## FeLaN2 in #152
r²SCAN results
constant-volume heat capacity at 50 K: 14.8 J/(mol K)
constant-volume heat capacity at 100 K: 37.6 J/(mol K)
constant-volume heat capacity at 200 K: 66.8 J/(mol K)
constant-volume heat capacity at 298 K: 80.4 J/(mol K)
constant-volume heat capacity at 600 K: 93.6 J/(mol K)
constant-volume heat capacity at 1000 K: 97.6 J/(mol K)

## MoTe2O7 in #14
r²SCAN results
constant-volume heat capacity at 50 K: 39 J/(mol K)
constant-volume heat capacity at 100 K: 88 J/(mol K)
constant-volume heat capacity at 200 K: 152 J/(mol K)
constant-volume heat capacity at 298 K: 188 J/(mol K)
constant-volume heat capacity at 600 K: 228 J/(mol K)
constant-volume heat capacity at 1000 K: 241 J/(mol K)

## GaInMnO4 in #74
r2SCAN+U results
constant-volume heat capacity at 50 K: 18.9 J/(mol K)
constant-volume heat capacity at 100 K: 55.3 J/(mol K)
constant-volume heat capacity at 200 K: 110.6 J/(mol K)
constant-volume heat capacity at 298 K: 137.9 J/(mol K)
constant-volume heat capacity at 600 K: 163.8 J/(mol K)
constant-volume heat capacity at 1000 K: 170.8 J/(mol K)

## pyrite-type CdSe2
r2SCAN+rVV10 results
constant-volume heat capacity at 50 K: 33.9 J/(mol K)
constant-volume heat capacity at 100 K: 56.7 J/(mol K)
constant-volume heat capacity at 200 K: 69.0 J/(mol K)
constant-volume heat capacity at 298 K: 72.0 J/(mol K)
constant-volume heat capacity at 600 K: 74.1 J/(mol K)
constant-volume heat capacity at 1000 K: 74.7 J/(mol K)

## Ru2Ba5O10 in #20
r²SCAN results
constant-volume heat capacity at 50 K: 102 J/(mol K)
constant-volume heat capacity at 100 K: 199 J/(mol K)
constant-volume heat capacity at 200 K: 304 J/(mol K)
constant-volume heat capacity at 298 K: 355 J/(mol K)
constant-volume heat capacity at 600 K: 403 J/(mol K)
constant-volume heat capacity at 1000 K: 416 J/(mol K)

## NiDyB4 in #139
r²SCAN results
constant-volume heat capacity at 50 K: 13.8 J/(mol K)
constant-volume heat capacity at 100 K: 36.0 J/(mol K)
constant-volume heat capacity at 200 K: 72.0 J/(mol K)
constant-volume heat capacity at 298 K: 97.2 J/(mol K)
constant-volume heat capacity at 600 K: 130.8 J/(mol K)
constant-volume heat capacity at 1000 K: 142.2 J/(mol K)

## LaSiP3 in #14
r²SCAN results
constant-volume heat capacity at 50 K: 25.0 J/(mol K)
constant-volume heat capacity at 100 K: 57.5 J/(mol K)
constant-volume heat capacity at 200 K: 93.0 J/(mol K)
constant-volume heat capacity at 298 K: 107.5 J/(mol K)
constant-volume heat capacity at 600 K: 120.0 J/(mol K)
constant-volume heat capacity at 1000 K: 123.0 J/(mol K)

## AlAuY in #62
r²SCAN results
constant-volume heat capacity at 50 K: 27.6 J/(mol K)
constant-volume heat capacity at 100 K: 50.4 J/(mol K)
constant-volume heat capacity at 200 K: 66.3 J/(mol K)
constant-volume heat capacity at 298 K: 70.8 J/(mol K)
constant-volume heat capacity at 600 K: 73.8 J/(mol K)
constant-volume heat capacity at 1000 K: 74.4 J/(mol K)

## MgCuYSe3 in #11
r²SCAN results
constant-volume heat capacity at 50 K: 50.4 J/(mol K)
constant-volume heat capacity at 100 K: 103.8 J/(mol K)
constant-volume heat capacity at 200 K: 135.0 J/(mol K)
constant-volume heat capacity at 298 K: 142.8 J/(mol K)
constant-volume heat capacity at 600 K: 148.2 J/(mol K)
constant-volume heat capacity at 1000 K: 148.8 J/(mol K)

## LaSb3O9 in Cmcm
r²SCAN results
constant-volume heat capacity at 50 K: 35 J/(mol K)
constant-volume heat capacity at 100 K: 95 J/(mol K)
constant-volume heat capacity at 200 K: 186 J/(mol K)
constant-volume heat capacity at 298 K: 239 J/(mol K)
constant-volume heat capacity at 600 K: 296 J/(mol K)
constant-volume heat capacity at 1000 K: 313 J/(mol K)

## Mn3NiCu2O8 in #166
r2SCAN+U results
constant-volume heat capacity at 50 K: 29 J/(mol K)
constant-volume heat capacity at 100 K: 95 J/(mol K)
constant-volume heat capacity at 200 K: 210 J/(mol K)
constant-volume heat capacity at 298 K: 270 J/(mol K)
constant-volume heat capacity at 600 K: 326 J/(mol K)
constant-volume heat capacity at 1000 K: 340 J/(mol K)

## ZnPbF6 in #148
r²SCAN results
constant-volume heat capacity at 50 K: 43.2 J/(mol K)
constant-volume heat capacity at 100 K: 95.2 J/(mol K)
constant-volume heat capacity at 200 K: 149.6 J/(mol K)
constant-volume heat capacity at 298 K: 172.0 J/(mol K)
constant-volume heat capacity at 600 K: 192.0 J/(mol K)
constant-volume heat capacity at 1000 K: 196.8 J/(mol K)

## RuAgF6 in #148
r²SCAN results
constant-volume heat capacity at 50 K: 53.6 J/(mol K)
constant-volume heat capacity at 100 K: 95.2 J/(mol K)
constant-volume heat capacity at 200 K: 142.4 J/(mol K)
constant-volume heat capacity at 298 K: 165.6 J/(mol K)
constant-volume heat capacity at 600 K: 189.6 J/(mol K)
constant-volume heat capacity at 1000 K: 196.0 J/(mol K)

## C6H8CoO4 in #15
r2SCAN+rVV10 results
constant-volume heat capacity at 50 K: 32 J/(mol K)
constant-volume heat capacity at 100 K: 82 J/(mol K)
constant-volume heat capacity at 200 K: 144 J/(mol K)
constant-volume heat capacity at 298 K: 190 J/(mol K)
constant-volume heat capacity at 600 K: 298 J/(mol K)
constant-volume heat capacity at 1000 K: 372 J/(mol K)

## ScMnBa2Te5 in #36
r2SCAN+rVV10 results
constant-volume heat capacity at 50 K: 122.4 J/(mol K)
constant-volume heat capacity at 100 K: 183.6 J/(mol K)
constant-volume heat capacity at 200 K: 212.4 J/(mol K)
constant-volume heat capacity at 298 K: 218.7 J/(mol K)
constant-volume heat capacity at 600 K: 223.2 J/(mol K)
constant-volume heat capacity at 1000 K: 224.1 J/(mol K)

## Ca2ZrSnO6 in R3
r²SCAN results
constant-volume heat capacity at 50 K: 24 J/(mol K)
constant-volume heat capacity at 100 K: 80 J/(mol K)
constant-volume heat capacity at 200 K: 160 J/(mol K)
constant-volume heat capacity at 298 K: 197 J/(mol K)
constant-volume heat capacity at 600 K: 234 J/(mol K)
constant-volume heat capacity at 1000 K: 243 J/(mol K)

## ordered In0.875Al0.125P in #216
r2SCAN+rVV10 results
constant-volume heat capacity at 50 K: 13.4 J/(mol K)
constant-volume heat capacity at 100 K: 25.2 J/(mol K)
constant-volume heat capacity at 200 K: 39.4 J/(mol K)
constant-volume heat capacity at 298 K: 44.6 J/(mol K)
constant-volume heat capacity at 600 K: 48.4 J/(mol K)
constant-volume heat capacity at 1000 K: 49.4 J/(mol K)

## BaSr3Te4 in Pm-3m
r2SCAN+rVV10 results
constant-volume heat capacity at 50 K: 115.2 J/(mol K)
constant-volume heat capacity at 100 K: 171.2 J/(mol K)
constant-volume heat capacity at 200 K: 192.0 J/(mol K)
constant-volume heat capacity at 298 K: 196.0 J/(mol K)
constant-volume heat capacity at 600 K: 198.4 J/(mol K)
constant-volume heat capacity at 1000 K: 199.2 J/(mol K)

## NiNbP in #62
r²SCAN results
constant-volume heat capacity at 50 K: 9.9 J/(mol K)
constant-volume heat capacity at 100 K: 33.6 J/(mol K)
constant-volume heat capacity at 200 K: 57.9 J/(mol K)
constant-volume heat capacity at 298 K: 66.3 J/(mol K)
constant-volume heat capacity at 600 K: 72.6 J/(mol K)
constant-volume heat capacity at 1000 K: 74.1 J/(mol K)

## AgAu2F12 in P-1
r2SCAN+rVV10 results
constant-volume heat capacity at 50 K: 84 J/(mol K)
constant-volume heat capacity at 100 K: 165 J/(mol K)
constant-volume heat capacity at 200 K: 260 J/(mol K)
constant-volume heat capacity at 298 K: 306 J/(mol K)
constant-volume heat capacity at 600 K: 352 J/(mol K)
constant-volume heat capacity at 1000 K: 366 J/(mol K)

## RuGaSr4O8 in #65
r²SCAN results
constant-volume heat capacity at 50 K: 53 J/(mol K)
constant-volume heat capacity at 100 K: 141 J/(mol K)
constant-volume heat capacity at 200 K: 242 J/(mol K)
constant-volume heat capacity at 298 K: 288 J/(mol K)
constant-volume heat capacity at 600 K: 330 J/(mol K)
constant-volume heat capacity at 1000 K: 342 J/(mol K)

## niobium(V) oxide (Nb2O5) in #19
r²SCAN results
constant-volume heat capacity at 50 K: 20.3 J/(mol K)
constant-volume heat capacity at 100 K: 53.9 J/(mol K)
constant-volume heat capacity at 200 K: 102.2 J/(mol K)
constant-volume heat capacity at 298 K: 129.5 J/(mol K)
constant-volume heat capacity at 600 K: 159.6 J/(mol K)
constant-volume heat capacity at 1000 K: 168.7 J/(mol K)
measured: Nb2O5 (phase not stated): heat capacity = 133.5 J/(mol K)

## potassium oxalate (K2C2O4) in #55
r²SCAN results
constant-volume heat capacity at 50 K: 41.6 J/(mol K)
constant-volume heat capacity at 100 K: 83.2 J/(mol K)
constant-volume heat capacity at 200 K: 116.8 J/(mol K)
constant-volume heat capacity at 298 K: 135.2 J/(mol K)
constant-volume heat capacity at 600 K: 168.0 J/(mol K)
constant-volume heat capacity at 1000 K: 184.8 J/(mol K)

## ordered Mg0.5Zn0.5Te in #31
r2SCAN+rVV10 results
constant-volume heat capacity at 50 K: 20.0 J/(mol K)
constant-volume heat capacity at 100 K: 34.6 J/(mol K)
constant-volume heat capacity at 200 K: 44.6 J/(mol K)
constant-volume heat capacity at 298 K: 47.4 J/(mol K)
constant-volume heat capacity at 600 K: 49.2 J/(mol K)
constant-volume heat capacity at 1000 K: 49.6 J/(mol K)

## Zn(NH3)CO3 in Pna21
r2SCAN+rVV10 results
constant-volume heat capacity at 50 K: 27.9 J/(mol K)
constant-volume heat capacity at 100 K: 56.7 J/(mol K)
constant-volume heat capacity at 200 K: 92.7 J/(mol K)
constant-volume heat capacity at 298 K: 115.2 J/(mol K)
constant-volume heat capacity at 600 K: 157.5 J/(mol K)
constant-volume heat capacity at 1000 K: 184.5 J/(mol K)

## WCrO4 in #65
r2SCAN+U results
constant-volume heat capacity at 50 K: 10.2 J/(mol K)
constant-volume heat capacity at 100 K: 34.8 J/(mol K)
constant-volume heat capacity at 200 K: 81.0 J/(mol K)
constant-volume heat capacity at 298 K: 107.4 J/(mol K)
constant-volume heat capacity at 600 K: 136.2 J/(mol K)
constant-volume heat capacity at 1000 K: 144.6 J/(mol K)

## AuK2AsS4 in #11
r2SCAN+rVV10 results
constant-volume heat capacity at 50 K: 77.6 J/(mol K)
constant-volume heat capacity at 100 K: 126.4 J/(mol K)
constant-volume heat capacity at 200 K: 168.0 J/(mol K)
constant-volume heat capacity at 298 K: 183.2 J/(mol K)
constant-volume heat capacity at 600 K: 195.2 J/(mol K)
constant-volume heat capacity at 1000 K: 197.6 J/(mol K)

## Ba2Ti6O13 in C2/m
r2SCAN+U results
constant-volume heat capacity at 50 K: 55 J/(mol K)
constant-volume heat capacity at 100 K: 158 J/(mol K)
constant-volume heat capacity at 200 K: 319 J/(mol K)
constant-volume heat capacity at 298 K: 403 J/(mol K)
constant-volume heat capacity at 600 K: 487 J/(mol K)
constant-volume heat capacity at 1000 K: 510 J/(mol K)

## tungsten digermanide (WGe2) in #62
r²SCAN results
constant-volume heat capacity at 50 K: 14.1 J/(mol K)
constant-volume heat capacity at 100 K: 42.3 J/(mol K)
constant-volume heat capacity at 200 K: 63.9 J/(mol K)
constant-volume heat capacity at 298 K: 69.6 J/(mol K)
constant-volume heat capacity at 600 K: 73.5 J/(mol K)
constant-volume heat capacity at 1000 K: 74.4 J/(mol K)

## SnRb4O4 in #2
r²SCAN results
constant-volume heat capacity at 50 K: 85.5 J/(mol K)
constant-volume heat capacity at 100 K: 139.5 J/(mol K)
constant-volume heat capacity at 200 K: 181.8 J/(mol K)
constant-volume heat capacity at 298 K: 199.8 J/(mol K)
constant-volume heat capacity at 600 K: 216.9 J/(mol K)
constant-volume heat capacity at 1000 K: 221.4 J/(mol K)

## barium indium tantalate (Ba2InTaO6) in #225
r²SCAN results
constant-volume heat capacity at 50 K: 48 J/(mol K)
constant-volume heat capacity at 100 K: 110 J/(mol K)
constant-volume heat capacity at 200 K: 175 J/(mol K)
constant-volume heat capacity at 298 K: 206 J/(mol K)
constant-volume heat capacity at 600 K: 236 J/(mol K)
constant-volume heat capacity at 1000 K: 244 J/(mol K)

## erbium chromite (ErCrO3) in #62
r2SCAN+U results
constant-volume heat capacity at 50 K: 13.0 J/(mol K)
constant-volume heat capacity at 100 K: 34.5 J/(mol K)
constant-volume heat capacity at 200 K: 73.0 J/(mol K)
constant-volume heat capacity at 298 K: 94.0 J/(mol K)
constant-volume heat capacity at 600 K: 115.5 J/(mol K)
constant-volume heat capacity at 1000 K: 121.0 J/(mol K)